Calculations on the β-Ga1.5Al0.5O3/β-Al1.5In0.25Ga0.25O3 heterojunction, coherently strained to (−201)-oriented β-Al1.5In0.25Ga0.25O3 with a dielectric-dependent hybrid + SOC yield a conduction band step from the first layer to the second layer of 0.662 eV, a theoretical band gap of the first layer of 5.599 eV and a theoretical band gap of the second layer of 6.357 eV.
With HSE06 + SOC, we obtain for the Ga0.375In0.625As/AlSb0.5625As0.4375 heterojunction, coherently strained to (001)-oriented InP a conduction band step from the first layer to the second layer of 0.974 eV, a valence band step from the second layer to the first layer of -0.030 eV, a theoretical band gap of the first layer of 0.536 eV and a theoretical band gap of the second layer of 1.480 eV.
Calculations on Al0.625Ga0.375N/Al0.9375Ga0.0625N on Al0.9375Ga0.0625N(10−10) with HSE06 + SOC yield a conduction band step from the first layer to the second layer of 0.427 eV, a theoretical band gap of the first layer of 4.694 eV and a theoretical band gap of the second layer of 5.442 eV.
Calculations on the AlSb/InSb0.1875As0.8125 heterojunction, coherently strained to (001)-oriented InSb0.1875As0.8125 with HSE06 + SOC yield a conduction band step from the first layer to the second layer of -1.412 eV, a valence band step from the second layer to the first layer of -0.015 eV, a theoretical band gap of the first layer of 1.536 eV and a theoretical band gap of the second layer of 0.109 eV.
Calculations on β-Al0.75In0.25GaO3/β-Al0.75Ga1.25O3 on β-Ga2O3(001) with a dielectric-dependent hybrid + SOC yield a conduction band step from the first layer to the second layer of 0.207 eV, a theoretical band gap of the first layer of 5.496 eV and a theoretical band gap of the second layer of 5.714 eV.
With HSE06 + SOC, we obtain for AlAs0.6875Sb0.3125/In0.375Al0.625As on AlAs0.6875Sb0.3125(001) a conduction band step from the first layer to the second layer of -0.0799 eV, a valence band step from the second layer to the first layer of 0.209 eV, a theoretical band gap of the first layer of 1.60 eV and a theoretical band gap of the second layer of 1.73 eV.
With HSE06 + SOC, we obtain for the InP0.0625As0.9375/Ga0.9375In0.0625Sb heterojunction, coherently strained to (001)-oriented GaSb a conduction band step from the first layer to the second layer of 0.799 eV, a valence band step from the second layer to the first layer of -0.603 eV, a theoretical band gap of the first layer of 0.303 eV and a theoretical band gap of the second layer of 0.499 eV.
Calculations on the LaInO3/BaZrO3 heterojunction, coherently strained to (001)-oriented BaZrO3 with a dielectric-dependent hybrid + SOC (remark: this method failed a lab check: barrier for electrons) yield a conduction band step from the first layer to the second layer of 0.236 eV.
With HSE06 + SOC, we obtain for the Al0.25In0.75As/In0.1875Al0.0625Ga0.75Sb heterojunction, coherently strained to (001)-oriented Al0.25In0.75As a conduction band step from the first layer to the second layer of 0.638 eV, a valence band step from the second layer to the first layer of -0.905 eV, a theoretical band gap of the first layer of 0.851 eV and a theoretical band gap of the second layer of 0.584 eV.
With HSE06 + SOC, we obtain for Zn0.5625Cd0.4375S0.4375Se0.5625/ZnS0.25Se0.4375Te0.3125 on GaAs(001) a conduction band step from the first layer to the second layer of 0.455 eV, a valence band step from the second layer to the first layer of -0.666 eV, a theoretical band gap of the first layer of 2.084 eV and a theoretical band gap of the second layer of 1.873 eV.
With a dielectric-dependent hybrid + SOC, we obtain for KNb0.25Sb0.75O3/CaSnO3 on LaGa0.75Lu0.25O3(001) (remark: this method failed a lab check: barrier for electrons) a conduction band step from the first layer to the second layer of 1.328 eV.
With a dielectric-dependent hybrid + SOC, we obtain for the β-Ga0.5Al1.5O3/β-Ga0.75Al1.25O3 heterojunction, coherently strained to (001)-oriented β-Ga0.5Al1.5O3 a conduction band step from the first layer to the second layer of -0.195 eV, a theoretical band gap of the first layer of 7.041 eV and a theoretical band gap of the second layer of 6.755 eV.
With HSE06 + SOC, we obtain for Ge/Si0.0625Ge0.9375 on Si0.125Ge0.875(001) a conduction band step from the first layer to the second layer of 0.00890 eV, a valence band step from the second layer to the first layer of 0.0669 eV, a theoretical band gap of the first layer of 0.707 eV and a theoretical band gap of the second layer of 0.783 eV.
Calculations on Zn0.125Cd0.875S0.5Te0.5/In0.1875Ga0.8125As0.1875Sb0.8125 on GaSb(110) with HSE06 + SOC (remark: this method failed a lab check: barrier for electrons) yield a conduction band step from the first layer to the second layer of 0.024 eV.
Calculations on the Ga0.25Al0.75P/GaP0.6875As0.3125 heterojunction, coherently strained to (001)-oriented GaP with HSE06 + SOC yield a conduction band step from the first layer to the second layer of 0.444 eV, a valence band step from the second layer to the first layer of -0.712 eV, a theoretical band gap of the first layer of 2.206 eV and a theoretical band gap of the second layer of 1.939 eV.